Measured properties

formula	Sommerfeld coefficient (measured) [mJ/(mol K²)]
Sr2RuO4 (I4/mmm, K2NiF4-type)	38.99
Ti0.85Mo0.15 (quenched, nominal composition)	7.3
ThNiSn (semiconductor, small value ascribed to impurities or crystal imperfection)	0.9
Hf	2.2
Hf2InC (MAX phase)	3.4
YbPdCu4 (heavy-fermion low-temperature C/T)	199.8
Re	2.26
Sb (rhombohedral)	0.105
ZrCo2Zn20 (Fd-3m, CeCr2Al20 type)	24.8
CeRh2 (Fd-3m, MgCu2 type, low-temperature linear term)	26.01
Cu0.725Ti0.275 (amorphous, melt-spun ribbon)	2.95
Nb0.139Mo0.323Ru0.347Rh0.091Pd0.100 (P63/mmc, hcp)	3.27